Calculated properties

DFT-r2SCAN run on Ga-1212 (Cu2GaO7Sr2Y) finished: Néel temperature = 236 K, MFA critical temperature Tc = 399 K, Weiss constant θ = -328 K, magnon energy bandwidth = 468 meV, maximum magnon velocity v_max = 150 km/s
DFT-r2SCAN run on high-temperature barium metagermanate finished: O rms displacement from equilibrium along a, ⟨u_a²⟩^(1/2), at 298 K = 0.108 Å, rms displacement of O along the b axis at 298 K = 0.119 Å, rms displacement of O along c at 298 K = 0.125 Å
DFT-r2SCAN run on Sc4IrAl (F-43m) finished: EFG tensor eigenvalue Vzz for Al = 1.37 ×10²¹ V/m², asymmetry parameter of the electric field gradient at Al = 0.00, modulus of the aluminum nuclear quadrupole coupling e²Qq/h = 4.86 MHz, position of the highest-frequency peak in the aluminum NQR spectrum = 1.46 MHz
DFT-r2SCAN run on black sodalite (Al3Na4O12Si3), T = 600 K finished: phonon frequency below which 50% of the heat is carried for a grain size of 100 nm = 58 cm-1, phonon frequency below which 90% of the heat is carried for a grain size of 100 nm = 391 cm-1
DFT-r2SCAN run on InPtSr3 (C2/m, monoclinic) finished: absorption cross section per unit volume of a small sphere in water from 400 to 700 nm = 34 μm²/μm³, absorption cross section per unit volume of a small sphere in water from 700 to 1350 nm = 7.6 μm²/μm³
DFT-r2SCAN run on B10CoTh2 (Pbam, orthorhombic) finished: DOS at EF with SOC = 0.18 per eV per atom
DFT-r2SCAN run on MnCo2Ni9 (I4/mmm), I4/mmm order with 67% unlike pairs finished: mass per unit volume = 8.980 g/cm³, mean NN distance = 2.467 Å, lattice constant a = 4.957 Å, unit-cell parameter c = 21.10 Å
DFT-r2SCAN run on Ca3LaGaSb4 (Pca21) finished: formation energy from the elements = -1.10 eV/atom
r²SCAN+rVV10 run on AgAs2AuBa2 (P-6m2, hexagonal) finished: CIELAB lightness L* = 74, CIELAB red-green coordinate a* = -6, yellowness (b*) = 5, chroma C* = 8
DFT-r2SCAN run on AsCuLaO (P4/nmm, tetragonal) finished: average volume per atom = 18.0 Å³/atom
DFT-r2SCAN run on Ba3Rh4Si16 (I4/mmm, tetragonal) finished: mean Bader charge on barium atoms = 1.23 e, mean Bader charge on rhodium atoms = -1.36 e, mean Bader charge on silicon atoms = 0.11 e
DFT-r2SCAN run on CuHoPbSe3 (Pnma, orthorhombic) finished: mean Pb on-site force constant = 33 N/m, mean Ho on-site force constant = 111 N/m, mean Cu on-site force constant = 55 N/m, mean Se on-site force constant = 92 N/m
r²SCAN+rVV10 run on Br2CsK2ORb (I4mm, tetragonal) finished: EFG tensor eigenvalue Vzz for O = -0.25 ×10²¹ V/m², asymmetry parameter of the electric field gradient at O = 0.00, modulus of the oxygen nuclear quadrupole coupling e²Qq/h = 0.158 MHz, position of the highest-frequency peak in the oxygen NQR spectrum = 0.047 MHz
HSE06 + spin-orbit coupling run on As2Hg (P-3m1, trigonal) finished: thermopower of the undoped material at 300 K assuming DOS-proportional scattering = -166 μV/K, thermopower of the undoped material at 600 K assuming DOS-proportional scattering = -112 μV/K, thermopower of the undoped material at 900 K assuming DOS-proportional scattering = -75 μV/K
r²SCAN+rVV10 run on Ga5P3Se3 (Pmm2, orthorhombic) finished: shear modulus = 38 GPa, elastic modulus = 94 GPa
DFT-r2SCAN run on Ge2MgPr2 (P4/mbm, tetragonal) (remark: 4f moments left out) finished: net magnetic moment μ = 0.00 μB per atom
r²SCAN with HSE06 band edges run on Bi2Ti4O11 (C2/c), Sn on Bi's site, in the growth that favours it most finished: energy of defect formation with the Fermi level at the gap centre = 1.38 eV
DFT-r2SCAN run on Ag4AuPd3 (Immm, orthorhombic) finished: Fermi-level DOS projected onto Pd 4d orbitals (per eV per Pd atom) = 0.39, Fermi-level DOS projected onto Ag 4d orbitals (per eV per Ag atom) = 0.032, Fermi-level DOS projected onto Au 5d orbitals (per eV per Au atom) = 0.086
r²SCAN+rVV10 run on As2La4STe (Imma, orthorhombic) finished: absorption cross section per unit volume of a small sphere in water from 400 to 700 nm = 8.8 μm²/μm³, absorption cross section per unit volume of a small sphere in water from 700 to 1350 nm = 20 μm²/μm³
r²SCAN+rVV10 run on P-3m1 PdTe2(0001) on Fm-3m MgO(100) finished: minimum atom–atom distance between film and substrate = 3.22 Å, interface dipole Δ = 0.650 eV
DFT-r2SCAN run on AlN2Ti (P4/mmm, tetragonal) finished: shear modulus = 203 GPa, elastic modulus = 490 GPa, Poisson ratio (ν) = 0.21, mass per unit volume = 4.74 g/cm³, bulk modulus = 279 GPa, universal elastic anisotropy index = 0.13; vs lab value: Ti0.5Al0.5N (alloy): Young's modulus = 450 GPa (film, sputtered coating, approximate value, residual stress -1.5 GPa)
DFT-r2SCAN run on Al5InLa2 (Amm2, orthorhombic) finished: (ρλ)_max (worst transport axis) = 41.2 ×10⁻¹⁶ Ω m²
DFT-r2SCAN run on Ca2Ir2Si2B (C2/m) finished: unscreened Drude plasma frequency ħω_p = 3.25 eV, lowest of the three principal unscreened plasma energies = 2.00 eV, lowest plasmon energy = 17.07 eV, fraction of incident sunlight absorbed by an opaque specimen = 54 %, T_vis of a 10 nm film = 37 %, spectral width of the hyperbolic regime = 0.00 eV
r²SCAN shifted to the HSE06 gap run on Cs2Cu2F7 (C2/m, monoclinic) finished: direct optical absorption onset E_onset at 10 μm⁻¹ = 1.14 eV, maximum theoretical PV efficiency for a 0.5-micrometer-thick absorber (direct absorption only) = 31.0 %